ZnSe/Cd0.3125Mg0.6875S, (001) orientation, at the in-plane lattice constant of ZnSe by HSE06 + SOC => conduction band offset ΔEc (positive if lower in ZnSe) 0.037 eV, valence band offset ΔEv (positive if lower in Cd0.3125Mg0.6875S) 1.165 eV, calculated bandgap of ZnSe 2.323 eV, calculated bandgap of Cd0.3125Mg0.6875S 3.525 eV
NiO4PdZn (Imma, orthorhombic) by r2SCAN+U => main component Vzz of the EFG tensor at Zn -3.80 ×10²¹ V/m², electric field gradient asymmetry η at the zinc nucleus 0.61, absolute value of eQV_zz/h at the zinc nucleus 11.2 MHz, highest-frequency Zn NQR line 3.16 MHz, main component Vzz of the EFG tensor at Ni 5.75 ×10²¹ V/m², electric field gradient asymmetry η at the nickel nucleus 0.11
GeO9PPr3 (P2_1/c, monoclinic) by DFT (r2SCAN) => Pugh's ratio B/G 2.01, longitudinal speed of sound 5.66 km/s, transverse acoustic velocity 3.09 km/s, mean acoustic wave velocity 3.45 km/s, ΘD 427 K, minimum lattice contribution to the thermal conductivity 1.1 W/(m·K)
P-Cu2MoS4 by r2SCAN + SOC (remark: The undoped crystal's own electrons and holes change the coefficient by 10 μV/K or more up to 10¹⁸ per cm³ at 900 K, and the second set's often at heavier doping and lower temperature too. Those values hang on the gap, and on giving electrons and holes the same relaxation time. r2SCAN usually makes a gap too narrow. HSE06 gives these bands a gap of 1.82 eV) => Seebeck coefficient at zero doping and 600 K with 1/τ(E) ∝ DOS(E) 117 uV/K, Seebeck coefficient at zero doping and 900 K with 1/τ(E) ∝ DOS(E) 118 uV/K
CaO7Si2Zr (C2, monoclinic), calcium on the zirconium site by r2SCAN with HSE06 band edges => zero-phonon line for electron capture in charge state -1 4.30 eV, E_rel (e⁻ capture at q = -1) 1.35 eV, average phonon energy for electron capture in charge state -1 77 meV, Huang–Rhys factor S (lower bound, electron capture, q = -1) 17.6, classical electron capture barrier for charge state -1 1.62 eV, photoluminescence peak energy for radiative recombination of a conduction-band electron with the defect in charge state -1 2.96 eV
CMo2Si2Th (P4/mmm, tetragonal) by DFT (r2SCAN) => reflectance at 450 nm 48 %, reflectance at 550 nm 50 %, reflectance at 633 nm 57 %, reflectance at 650 nm 57 %
ClEuMoO4 (P-1, triclinic) by DFT (r2SCAN) => n(Eu 5d) per atom summed over filled states 1.1, barycentre of the filled part of the Eu 5d band referenced to the valence band edge Ev -2.86 eV, n(Eu 4f) per atom summed over filled states 6.2, barycentre of the filled part of the Eu 4f band referenced to the valence band edge Ev -1.01 eV, n(Mo 4d) per atom summed over filled states 3.4, barycentre of the filled part of the Mo 4d band referenced to the valence band edge Ev -4.26 eV
BaO6Ta2 (P-31m, trigonal) by DFT (r2SCAN) => bulk modulus B 97 GPa
IrSSb(010) slab (Pca2_1, orthorhombic), S termination above Ir, from the bulk band edges by hybrid DFT (HSE06) => surface ionization potential (IP) 6.14 eV
In6PSb5 (C222), at 1 GPa by PET-OMat-S (machine-learned potential) => lowest optical-branch frequency at the BZ center (negative for an imaginary mode) 34.41 cm-1
La2O2Zn (I4/mmm, tetragonal) by phonons alone in r2SCAN, at 300 K => electron mean free path λ at room temperature (r2SCAN, with any SOC correction) 4.4 nm, phonon-limited electrical resistivity at room temperature (r2SCAN, including any spin-orbit correction) 65.16 μΩ cm
As8Au2CuLa4 (P2, monoclinic), neutral lanthanum vacancy by DFT (r2SCAN) => total magnetic moment change ΔM upon vacancy formation 0.00 Bohr magnetons